First-principles data

When triclinic C51H33Cl3O4S4 (P1, triclinic) (pressurized to 2 GPa) is calculated with LMBJ, the theoretical band gap is 3.21 eV.

We ran r2SCAN+rVV10 on triclinic Ga2ZnTe2Se2 (P1, triclinic) (temperature: 600 K) and found that its cubic forces at classical thermal displacements percent of harmonic is 26, its four phonon percent of heat carrying phonons scattering is 14 and its tunnelling percent of conductivity is 3.

When TiPt7 (I4/mmm) is calculated with r2SCAN meta-GGA, the volume is 15.2 Å³ per atom.

We ran DFT-LDA on monoclinic GaBr2I (C2/m, monoclinic) and found that its electron effective mass is 1.38 electron masses.